Task: estimate the r²SCAN+D3(BJ) result for Pd3Sn2S2 in R-3m.
Answer: cell volume V (hexagonal axes) 398.5 Å³, number of atoms in the cell 21 and volume per atom 18.98 Å³

Q: What does PET-OMat-S (machine-learned potential) give for orthorhombic ThCoZn4 in Cmcm?
A: The cell volume V (24 atoms) is 425.6 Å³ and the volume per atom is 17.73 Å³.

Task: estimate the r²SCAN result for TiNbNiAl5 in P2.
Answer: cell volume V (8 atoms) 120.5 Å³ and volume per atom 15.07 Å³

Q: What does rVV10 give for trigonal Sn2TeS6 in P-31m?
A: The cell volume V is 218.8 Å³, the number of atoms in the cell is 9 and the volume per atom is 24.31 Å³.

Task: estimate the optB86b-vdW result for fcc elemental silver.
Answer: cell volume V (4 atoms) 68.37 Å³

Task: estimate the PBE result for tetragonal ZrTiO4 (zirconium titanate) in I-4m2.
Answer: cell volume V 157.6 Å³ and number of atoms in the cell 12

Task: estimate the HSE12s result for wurtzite zinc(II) oxide in P6_3mc.
Answer: cell volume V (4 atoms) 47.15 Å³

Task: estimate the PET-OMat-S (machine-learned potential) result for tetragonal CsLaSn2S6 in P4/mmm.
Answer: cell volume V 259.0 Å³ and number of formula units Z 1

Task: estimate the PBEsol result for monoclinic Pd7Al3 in C2/m.
Answer: cell volume V (Z = 2) 284.0 Å³

Q: What does r²SCAN give for tetragonal Ba3Mg2Sc2As2O5 in I4/mmm?
A: The cell volume V (Z = 2) is 521.1 Å³.

Task: estimate the r²SCAN result for trigonal W2RhCuAl8 in P312.
Answer: cell volume V (12 atoms) 175.9 Å³

Task: estimate the PBEsol result for AlNbP2Cl2 in P2/m.
Answer: cell volume V (Z = 1) 109.4 Å³ and volume per atom 18.23 Å³

Task: estimate the r²SCAN result for monoclinic Cs3RbCd2Pb2 in Pm.
Answer: cell volume V 374.0 Å³ and number of formula units Z 1

Q: What does PBEsol give for HfRuNiSi2 in I-4m2?
A: The cell volume V (10 atoms) is 141.2 Å³ and the volume per atom is 14.12 Å³.

Task: estimate the PBEsol result for rhombohedral MgZnTe2 in R3m.
Answer: cell volume V (hexagonal axes, 12 atoms) 366.5 Å³

Q: What does r²SCAN give for VNi3 in Fmmm?
A: The cell volume V (Z = 4) is 173.7 Å³.

Task: estimate the r²SCAN+D4 result for rhombohedral Ge2O3Cl2 in R-3.
Answer: cell volume V (hexagonal axes) 1771 Å³ and number of formula units Z 12

Q: What does PBE+D3(BJ) give for Sr3Fe2O5Br2 in I4/mmm?
A: The cell volume V (Z = 2) is 393.6 Å³.

Q: What does PBEsol give for orthorhombic InAlPSb in Pmc2_1?
A: The cell volume V (8 atoms) is 215.3 Å³.

Q: What does Stillinger-Weber (force field) give for rhombohedral Hg3ZnSTe3 in R3m?
A: The cell volume V (hexagonal axes) is 719.2 Å³, the number of atoms in the cell is 24 and the volume per atom is 29.97 Å³.

Q: What does PBEsol give for L12 Au3Li?
A: The cell volume V is 63.13 Å³ and the number of formula units Z is 1.

Q: What does PBEsol give for tetragonal AlBSb2 in P-4m2?
A: The cell volume V (4 atoms) is 93.34 Å³.

Task: estimate the r²SCAN+rVV10 result for RaCl2 in Fm-3m.
Answer: cell volume V 417.8 Å³ and number of formula units Z 4

Task: estimate the r²SCAN+U result for orthorhombic BeMn3O4 in Pmn2_1.
Answer: cell volume V 181.0 Å³ and number of formula units Z 2